Simulation summary

Q: What does HSE06 give for K3RbTl4S4 (#156) (remark: doubtful: it includes the strain energy of another functional's geometry)?
A: The excess enthalpy over a mechanical mixture of P3m1 RbTlS and P3m1 KTlS is 0.978 meV atom⁻¹.